Compound & Space group & System & Method & Remark & Result & measured \\
\hline
GaInSnY & Pmmm & - & r2SCAN & - & elastic stiffness constant C$_{11}$ 114 GPa; elastic stiffness constant C$_{12}$ 42.8 GPa; elastic stiffness constant C$_{13}$ 44.8 GPa; elastic stiffness constant C$_{22}$ 94.9 GPa; elastic stiffness constant C$_{23}$ 55.0 GPa; elastic stiffness constant C$_{33}$ 95.7 GPa & - \\
amorphous Si63Mg37 oxynitride with 30% N & - & - & r²SCAN+rVV10 & a learned potential made the glass; this method failed its lab check; its conductivities tend to be low & κ$_{AF}$ at 600 K 1.35 W/mK & - \\
KZn2(BO3)Cl2 & R32 & Zn vacancy, in the growth that favours it most & r²SCAN with HSE06 band edges & further charges may be stable & ΔE$_{f}$(q = 0) with the Fermi energy at the VBM 4.09 eV; ΔE$_{f}$(q = -1) with the Fermi energy at the VBM 5.50 eV; ΔE$_{f}$(q = -2) with the Fermi energy at the VBM 8.19 eV & - \\
CsI$_{6}$In$_{2}$Pu & P1 & - & r²SCAN+U & - & first-neighbor distance r(Pu–I) 3.10 Å; first-neighbor distance r(In–I) 3.33 Å; first-neighbor distance r(Cs–I) 3.81 Å & - \\
Y6Pd5Pt & Cmmm & - & r2SCAN & - & ρλ along the worst axis 11.4 ×10⁻¹⁶ Ω m² & - \\
YCdCr2O8 & I-4m2 & - & HSE06 & - & largest sphere-integrated Cr moment magnitude 0.78 μ_B & - \\
F$_{5}$GaNi & Pnna & - & r²SCAN+U & - & ρ 4.82 g/cm^3; formation energy ΔE$_{cp}$ relative to the most competing phases 43 meV/atom & - \\
Cr$_{2}$Pt$_{9}$Rh & P4/mmm & - & r2SCAN & - & E$_{f}$ -0.2 eV/atom & - \\
CdCu$_{2}$GeS$_{2}$Te$_{2}$ & C2 & S on the Te site, growth conditions most conducive to defect formation & r²SCAN with HSE06 band edges & - & ΔE$_{f}$(q = 0) with the Fermi energy at the VBM 0.17 eV; ΔE$_{f}$(q = -1) with the Fermi energy at the VBM 1.68 eV; ΔE$_{f}$(q = -2) with the Fermi energy at the VBM 2.81 eV & - \\
ditantalum pentoxide & Pmmn & - & r2SCAN & - & E above hull 14 meV/atom; atomization energy per atom 7.38 eV/atom; ρ 7.59 g/cm^3; DFT+SOC formation energy -3.072 eV/atom & Ta2O5 (phase not stated): formation enthalpy = -2090 kJ/mol (298 K); Ta2O5 (rhombic): cohesive energy = 7.1745 eV per atom (0 K); Ta2O5 (α (tetragonal)): density = 8.37 g/cm³ (296 K) \\
Cl$_{3}$F & Cmc2$_{1}$ & - & PET-MAD-S 1.6+D3(BJ) (machine-learned potential) & without LO-TO splitting & top zone-centre optical mode 608 cm^-1 & - \\
CaCo$_{2}$GeP & I4mm & using the SrCo$_{2}$GeP cell parameters & PBEsol & - & intrinsic resistivity at 300 K 32 uOhm cm & - \\
Hf3Se2 & I4/mmm & - & PBEsol + SOC & - & electron-phonon coupling strength 0.29; relative contribution of the three lowest phonon branches to λ 54 %; critical temperature for superconductivity 0.00 K; T$_{c}$ (anisotropic) 0.00 K; electronic specific heat coefficient γ including electron-phonon enhancement 5.0 mJ/(K² mol of formula units); spin-summed density of states at the Fermi energy 0.33 per eV per atom & - \\
Ta4Zn3 & P6/mmm & - & r2SCAN & - & ε$_{2}$ at 633 nm 24 & - \\
a-SiB$_{4.375}$C$_{7.125}$ (ρ = 2.946 g/cm³) & - & - & r²SCAN+rVV10 & a learned potential made the glass; the glass is under strong stress & mean Z*_B 1.17 e; mean Z*_C -1.11 e; mean Z*_Si 2.78 e & - \\
GdFe2Ge2 & I4/mmm, #139 & (103) face & r2SCAN & - & surface formation energy 1.2 J/m² & - \\
amorphous Hf49Si39Zr12 oxide & - & - & r²SCAN+rVV10 & a learned potential made the glass & mass density 5.860 g/cm^3; Young's modulus 92.186 GPa; mean cation coordination number 5.270; average bond distance 1.960 Å; formation energy per atom -3.377 eV/atom & - \\
WMo3Te2S6 & P-6m2 & at 300 K & r²SCAN+rVV10 & metallic, and in good metals electrons carry most of the heat; the lattice part leaves out scattering by electrons, so may be too high & lattice contribution to the thermal conductivity parallel to a 76 W/mK; b-direction phonon thermal conductivity k$_{ph}$ 76 W/mK; c-axis lattice thermal conductivity 1.0 W/mK & - \\
MoPt$_{5}$ & P2/m & - & AM05 & - & near-Fermi-level density of states (DOS, window half-width ≈ 0.4 eV) 1.070 states/eV per atom & - \\
Ba$_{3}$InP$_{3}$ & Cmce & - & HSE06 & - & calculated smallest valence-to-conduction band separation at the same k-point 1.28 eV; calculated band gap including spin-orbit coupling 1.28 eV & - \\
B$_{2}$Co$_{3}$Sm & P6/mmm & - & PBEsol & 4f moments left out & magnetization M 0.0 μB/atom & saturation moment per atom = 0.0297 μB \\
CrMo$_{2}$N$_{4}$Nb & P$\bar{3}$m1 & - & HSE12s & - & near-Fermi-level density of states (DOS, window half-width ≈ 0.2 eV) 0.137 states/eV per atom; G$_{H}$ 245.8 GPa; VRH Young's modulus 597.5 GPa; elastic stiffness constant C$_{11}$ 665.1 GPa; elastic stiffness constant C$_{12}$ 212.2 GPa; elastic stiffness constant C$_{13}$ 147.3 GPa & - \\
glaserite-type BaMgNa$_{2}$O$_{8}$P$_{2}$ & P$\bar{3}$m1 & - & r2SCAN & - & m$_{e}$* (∥ ab) 0.49 m₀; electron effective mass along c 0.48 m₀ & - \\
BaMg2CoH8 & P-3m1 & - & r2SCAN & - & electric field gradient V$_{zz}$ at Ba 0.44 ×10²¹ V/m²; quadrupole asymmetry parameter for barium 0.00; Ba quadrupolar coupling magnitude 2.53 MHz; maximum barium nuclear quadrupole resonance (NQR) frequency 1.27 MHz; electric field gradient V$_{zz}$ at Mg -1.01 ×10²¹ V/m²; quadrupole asymmetry parameter for magnesium 0.00 & - \\
Zr2O & P-3m1 & (11-20) surface, 4.9 Å film & MS-PBEl & doubtful: it includes the strain energy of another functional's geometry & surface formation energy 1.7 J/m² & - \\
Ir$_{2}$O$_{8}$TaV & Immm & +0.5% isotropic strain within the (001) plane & PBEsol & - & average volume per atom 11 Å^3/atom & - \\
In$_{2}$S$_{3}$SeZn & P1 & - & r²SCAN+rVV10 & - & specific isochoric heat capacity c$_{v}$ at T = 298 K 0.342 J/(g K) & - \\
Se$_{2}$Te & C2 & - & r²SCAN+D3(BJ) & - & hole eff. mass (directional harmonic avg.) 0.305 m₀; G$_{H}$ 12.97 GPa; VRH Young's modulus 32.15 GPa; Poisson's ratio ν$_{H}$ in the Hill approximation 0.240 & - \\
amorphous Ti65Hf23Nb12 oxide & - & - & r²SCAN with HSE06's shift & a learned potential made the glass & calculated Tauc gap 4.037 eV; index of refraction at 633 nm 2.359 & - \\
AgAl$_{2}$AuO$_{4}$ & P$\bar{6}$m2 & at 10 GPa & PBEsol & - & lowest q = 0 optical phonon frequency ν$_{opt}$ (minus sign if imaginary) 51.21 cm^-1; average lattice thermal conductivity at 300 K 56.11 W/mK; κ$_{L}$ (⊥ c, 300 K) 65.56 W/mK; c-axis phonon thermal conductivity κ$_{ph}$ at T = 300 K 37.21 W/mK; directionally averaged lattice thermal conductivity at 300 K without isotope scattering 56.53 W/mK & - \\
Ba$_{2}$MgS$_{5}$Sn & Cmc2$_{1}$ & 300 K & r²SCAN+rVV10 & - & cubic force at classical thermal amplitudes (% of harmonic) 20; percentage contribution of four-phonon processes to the scattering of heat-carrying phonons 14; percentage of κ$_{lat}$ carried by phonon coherences 18 & - \\
Br$_{4}$Cl$_{2}$Cs$_{2}$Pt & I4/mmm & - & r²SCAN+rVV10 & - & m$_{e}$* (∥ ab) 0.50 m₀; electron effective mass along c 1.4 m₀ & - \\